With r2SCAN meta-GGA, we obtain for the LaNi2SnP(100) surface (P4/nmm) (10.6 Å thick film) a γ_surf of 1.1 J m⁻².